Calculated properties

We ran DFT (r2SCAN) on Zr3Ni4Sb2As2 (I-42m) and found that its single-axis rms displacement u_rms (Zr, 298 K) is 0.064 Å, its single-axis rms displacement u_rms (Ni, 298 K) is 0.074 Å, its single-axis rms displacement u_rms (Sb, 298 K) is 0.066 Å and its single-axis rms displacement u_rms (As, 298 K) is 0.074 Å.